First-principles data

| Crystal | Symmetry | Functional | Result |
|---|---|---|---|
| GaAl2P2As | Imm2 | PBEsol | cell volume V (12 atoms) 253.9 Å³ |
| Bi2ZrSnS6 | P21/m | r2SCAN+rVV10 | cell volume (Z = 2) 468.0 Å³; volume per atom 23.40 Å³ |
| MgCd3B8 | P6/mmm | PBEsol | volume of the unit cell 126.4 Å³; number of formula units Z 1 |
| Mg4IrCuIn2 | P-6m2 | r²SCAN | unit cell volume (8 atoms) 154.7 Å³ |
| SiAsH | P3m1 | r²SCAN | unit-cell volume (3 atoms) 61.77 Å³ |
| WTi2SiC4 | P3m1 | r²SCAN | unit cell volume (Z = 1) 98.92 Å³ |
| NiRhPt14 | Amm2 | r²SCAN | unit cell volume (Z = 2) 482.2 Å³ |
| Fe5Ir | P-3m1 | r²SCAN | cell volume 74.22 Å³; number of atoms in the cell 6; volume per atom 12.37 Å³ |
| Mg3Au | P63/mmc | SevenNet-l3i5 (machine-learned potential) | volume of the conventional unit cell (8 atoms) 164.1 Å³; volume per atom 20.51 Å³ |
| Sc6NiRu | I4/mmm | r²SCAN | unit-cell volume 330.4 Å³; number of atoms in the cell 16 |
| La2NiSiS6 | P4/mmm | WC | unit-cell volume (10 atoms) 189.8 Å³ |
| Au2CdSiS4 | I-42m | LDA | unit cell volume 336.0 Å³; number of atoms in the cell 16; volume per atom 21.00 Å³ |